Mn3Co5 (Pmm2) by MEAM (force field) => cell volume (8 atoms) 90.44 Å³, volume per atom 11.31 Å³
Zr3PdZn2 (P4/mmm) by PET-MAD-S 1.6 (machine-learned potential) (remark: doubtful: it relaxed to a cell whose proportions differ from the given one's by over 8%) => cell volume 110.4 Å³, number of formula units Z 1
rhombohedral KNbO3 (R3m) by DFT-LDA => cell volume (hexagonal axes) 186.2 Å³, number of atoms in the cell 15
RbFeF4 (P4/mbm) by r2SCAN meta-GGA => cell volume (Z = 2) 184.6 Å³
Rb2GaH3 (R3m) by r2SCAN meta-GGA => cell volume (hexagonal axes) 451.6 Å³, number of atoms in the cell 18
ZrPd6Bi (Fm-3m) by r2SCAN meta-GGA => cell volume (32 atoms) 530.6 Å³
2H-AlP by DFT-LDA => cell volume 80.36 Å³, number of formula units Z 2
YZr2Ir3 (P4/mmm) by r2SCAN meta-GGA => cell volume 112.1 Å³, number of formula units Z 1
rock-salt SrTe (Fm-3m) by CHGNet 0.3.0 (machine-learned potential) => cell volume 301.2 Å³, number of formula units Z 4, volume per atom 37.65 Å³
Sr3CaSn2O8 (Pm) by rigid-ion Morse (force field) => cell volume (14 atoms) 204.2 Å³
BaSrZr2O6 (Fm-3m) by TPSS => cell volume 588.0 Å³, number of formula units Z 4
AgPdP (F-43m) by MACE-MPA-0 (machine-learned potential) => cell volume (12 atoms) 206.4 Å³
MgZnTh2N4 (Pmm2) by r2SCAN meta-GGA => cell volume 125.8 Å³, number of formula units Z 1
MnHfF6 (Fm-3m) by r2SCAN meta-GGA => cell volume (32 atoms) 553.3 Å³
LaAlWO6 (P312) by r2SCAN meta-GGA => cell volume 115.4 Å³, number of atoms in the cell 9, volume per atom 12.82 Å³
KThPt2Sb2 (P-3m1) by r2SCAN+rVV10 => cell volume (6 atoms) 164.3 Å³, volume per atom 27.39 Å³
LiAg2SO4F (P-42m) by HSE03+SOC => cell volume (Z = 1) 118.9 Å³
CdHg4S2Se3 (Imm2) by DFT (PBEsol) => cell volume 548.6 Å³, number of atoms in the cell 20
CuCdSi3As5 (P1) by HSE06 hybrid DFT => cell volume (Z = 1) 219.2 Å³
PdAl2 (P-62m) by LAK => cell volume 137.9 Å³, number of atoms in the cell 9
Fe14CoNi (Cmmm) by DFT (PBEsol) => cell volume (32 atoms) 350.5 Å³
Au (Fm-3m) by MACE-MPA-0 (machine-learned potential) => cell volume 72.33 Å³, number of atoms in the cell 4
Au2O (Pn-3m) by DFT-LDA => cell volume 102.4 Å³, number of formula units Z 2
BaSrHf2O6 (P4/mmm) by SevenNet-0+D3(BJ) (machine-learned potential) => cell volume (10 atoms) 142.9 Å³, volume per atom 14.29 Å³
CrO3 (Ama2) by PET-OMAD-S+D3(BJ) (machine-learned potential) => cell volume (16 atoms) 220.2 Å³
Fe4Co3Pd (I41/amd) by DFT (PBEsol) => cell volume 371.6 Å³, number of formula units Z 4
wurtzite InAs (P63mc) by DFT (PBE) => cell volume (4 atoms) 117.6 Å³, volume per atom 29.41 Å³
LiFeAs (P4/nmm) by r2SCAN meta-GGA => cell volume (Z = 2) 94.44 Å³
K2CoMn2S4 (C222) by r2SCAN+rVV10 => cell volume (18 atoms) 398.9 Å³, volume per atom 22.16 Å³
FeCo5Ni2 (I4/mmm) by r2SCAN meta-GGA => cell volume 173.6 Å³, number of atoms in the cell 16, volume per atom 10.85 Å³
InGa2Te3 (C2/m) by r2SCAN+rVV10 => cell volume 816.0 Å³, number of formula units Z 4
NiAs-type VS by DFT (PBEsol) => cell volume (Z = 2) 51.54 Å³